DFT results

We ran r²SCAN+rVV10 on K3Na2SiP3 in Cmce and found that its mean Bader basin volume (K) is 23.6 Å³, its mean Bader basin volume (Na) is 9.6 Å³, its mean Bader basin volume (Si) is 11.1 Å³ and its mean Bader basin volume (P) is 42.1 Å³.
We ran r²SCAN+rVV10 on UBr2Cl2 in C2/m and found that its mean Bader basin volume (U) is 19.1 Å³, its mean Bader basin volume (Br) is 39.0 Å³ and its mean Bader basin volume (Cl) is 29.0 Å³.
We ran DFT (r2SCAN) on Y4CoAl in C2/c and found that its mean Bader basin volume (Y) is 21.9 Å³, its mean Bader basin volume (Co) is 28.4 Å³ and its mean Bader basin volume (Al) is 42.7 Å³.
We ran DFT (r2SCAN) on Ba3AgF7 in Cmcm and found that its mean Bader basin volume (Ag) is 18.7 Å³, its mean Bader basin volume (Ba) is 23.6 Å³ and its mean Bader basin volume (F) is 15.0 Å³.
We ran DFT (r2SCAN) on Ni3Pb2S2 in R-3m and found that its mean Bader basin volume (Ni) is 12.3 Å³, its mean Bader basin volume (Pb) is 22.9 Å³ and its mean Bader basin volume (S) is 20.8 Å³.
When NaYSn2Br8 in P2/m is calculated with r²SCAN+rVV10, the mean Bader basin volume (Na) is 9.7 Å³, the mean Bader basin volume (Y) is 14.9 Å³, the mean Bader basin volume (Sn) is 23.6 Å³ and the mean Bader basin volume (Br) is 40.1 Å³.
We ran DFT (r2SCAN) on Lu2Ti2O7 (lutetium titanate) in P2_1 and found that its mean Bader basin volume (Lu) is 11.6 Å³, its mean Bader basin volume (Ti) is 6.9 Å³ and its mean Bader basin volume (O) is 12.5 Å³.
When KNaHg2Br6 in R-3 is calculated with r²SCAN+rVV10, the mean Bader basin volume (K) is 21.0 Å³, the mean Bader basin volume (Na) is 9.2 Å³, the mean Bader basin volume (Hg) is 28.6 Å³ and the mean Bader basin volume (Br) is 41.5 Å³.
We ran DFT (r2SCAN) on CaInGa2 in P4/mmm and found that its mean Bader basin volume (Ca) is 13.5 Å³, its mean Bader basin volume (In) is 25.7 Å³ and its mean Bader basin volume (Ga) is 24.0 Å³.
We ran r²SCAN+rVV10 on Nd2MoTe3O12 in Pnma and found that its mean Bader basin volume (Nd) is 15.7 Å³, its mean Bader basin volume (Mo) is 10.4 Å³, its mean Bader basin volume (Te) is 17.0 Å³ and its mean Bader basin volume (O) is 14.3 Å³.
We ran DFT (r2SCAN) on Be2Sn2As3P in C2 and found that its mean Bader basin volume (Be) is 2.6 Å³, its mean Bader basin volume (Sn) is 23.2 Å³, its mean Bader basin volume (As) is 30.7 Å³ and its mean Bader basin volume (P) is 29.3 Å³.
We ran DFT (r2SCAN) on AcCd5 in P6/mmm and found that its mean Bader basin volume (Ac) is 29.8 Å³ and its mean Bader basin volume (Cd) is 24.2 Å³.
We ran DFT (r2SCAN) on MnCo2GaN in P4/mmm and found that its mean Bader basin volume (Mn) is 10.1 Å³, its mean Bader basin volume (Co) is 11.0 Å³, its mean Bader basin volume (Ga) is 14.4 Å³ and its mean Bader basin volume (N) is 8.1 Å³.
We ran DFT (r2SCAN) on Ba2Pt4AgGa3 in P-4m2 and found that its mean Bader basin volume (Ba) is 23.9 Å³, its mean Bader basin volume (Pt) is 25.2 Å³, its mean Bader basin volume (Ag) is 19.1 Å³ and its mean Bader basin volume (Ga) is 15.1 Å³.
We ran DFT (r2SCAN) on Sc8C2N3 in C2/m and found that its mean Bader basin volume (Sc) is 11.9 Å³, its mean Bader basin volume (C) is 17.9 Å³ and its mean Bader basin volume (N) is 15.2 Å³.
We ran DFT (r2SCAN) on AgPd2Rh3Se8 in R3m and found that its mean Bader basin volume (Ag) is 22.4 Å³, its mean Bader basin volume (Pd) is 19.4 Å³, its mean Bader basin volume (Rh) is 15.5 Å³ and its mean Bader basin volume (Se) is 23.0 Å³.
We ran DFT (r2SCAN) on RhIrCu in P6_3mc and found that its mean Bader basin volume (Rh) is 13.9 Å³, its mean Bader basin volume (Ir) is 15.1 Å³ and its mean Bader basin volume (Cu) is 11.0 Å³.
When KBC4N4 in I4_1/a is calculated with DFT (r2SCAN), the mean Bader basin volume (K) is 21.6 Å³, the mean Bader basin volume (B) is 1.9 Å³, the mean Bader basin volume (C) is 11.5 Å³ and the mean Bader basin volume (N) is 22.7 Å³.
We ran DFT (r2SCAN) on CaMg2In3 in P6_3/mmc and found that its mean Bader basin volume (Ca) is 15.5 Å³, its mean Bader basin volume (Mg) is 10.1 Å³ and its mean Bader basin volume (In) is 38.4 Å³.
When Cu2Au8Ge in Immm is calculated with DFT (r2SCAN), the mean Bader basin volume (Cu) is 10.9 Å³, the mean Bader basin volume (Au) is 18.7 Å³ and the mean Bader basin volume (Ge) is 14.1 Å³.
We ran DFT (r2SCAN) on Mn2Fe2Co2GaAl in P-4m2 and found that its mean Bader basin volume (Mn) is 11.0 Å³, its mean Bader basin volume (Fe) is 14.0 Å³, its mean Bader basin volume (Co) is 13.7 Å³, its mean Bader basin volume (Ga) is 12.6 Å³ and its mean Bader basin volume (Al) is 6.2 Å³.
When Sc4MgRh2Ga in R-3m is calculated with DFT (r2SCAN), the mean Bader basin volume (Sc) is 11.7 Å³, the mean Bader basin volume (Mg) is 7.4 Å³, the mean Bader basin volume (Rh) is 34.2 Å³ and the mean Bader basin volume (Ga) is 23.7 Å³.
We ran DFT (r2SCAN) on FeNi5Rh4 in C2/m and found that its mean Bader basin volume (Fe) is 10.0 Å³, its mean Bader basin volume (Ni) is 10.7 Å³ and its mean Bader basin volume (Rh) is 14.7 Å³.
When VRh3 in Pm-3m is calculated with DFT (r2SCAN), the mean Bader basin volume (V) is 9.1 Å³ and the mean Bader basin volume (Rh) is 14.9 Å³.
We ran r²SCAN+rVV10 on RbDy2Ag3Te5 in Cmcm and found that its mean Bader basin volume (Rb) is 28.4 Å³, its mean Bader basin volume (Ag) is 22.6 Å³, its mean Bader basin volume (Dy) is 17.8 Å³ and its mean Bader basin volume (Te) is 39.8 Å³.
When MgIn2 in P2/m is calculated with DFT (r2SCAN), the mean Bader basin volume (Mg) is 8.5 Å³ and the mean Bader basin volume (In) is 31.4 Å³.
When MgSn3 in I4/mmm is calculated with DFT (r2SCAN), the mean Bader basin volume (Mg) is 8.6 Å³ and the mean Bader basin volume (Sn) is 31.2 Å³.
We ran DFT (r2SCAN) on La8C8Cl5 in P21/c and found that its mean Bader basin volume (La) is 22.5 Å³, its mean Bader basin volume (C) is 15.5 Å³ and its mean Bader basin volume (Cl) is 29.1 Å³.
When MgZnAl2 in I4/mmm is calculated with DFT (r2SCAN), the mean Bader basin volume (Mg) is 6.0 Å³, the mean Bader basin volume (Zn) is 20.8 Å³ and the mean Bader basin volume (Al) is 20.7 Å³.
When Sc2Rh5CuSi2 in P4/mbm is calculated with DFT (r2SCAN), the mean Bader basin volume (Sc) is 10.3 Å³, the mean Bader basin volume (Rh) is 18.8 Å³, the mean Bader basin volume (Cu) is 12.5 Å³ and the mean Bader basin volume (Si) is 10.0 Å³.
We ran DFT (r2SCAN) on MgNbRu2 in Fm-3m and found that its mean Bader basin volume (Mg) is 4.9 Å³, its mean Bader basin volume (Nb) is 13.5 Å³ and its mean Bader basin volume (Ru) is 21.0 Å³.
When SrLaRh2N2 in P-4m2 is calculated with DFT (r2SCAN), the mean Bader basin volume (Sr) is 17.9 Å³, the mean Bader basin volume (La) is 20.0 Å³, the mean Bader basin volume (Rh) is 23.4 Å³ and the mean Bader basin volume (N) is 12.4 Å³.